Calculated properties

At the HSE06 level, the Li_i–Sc_Hf pair in monoclinic HfO2 (remark: the host may rearrange around Sc_Hf(+1)) shows a binding energy (positive if they attract) (Fermi level at the host's own trapped hole's level) of 0.14 eV.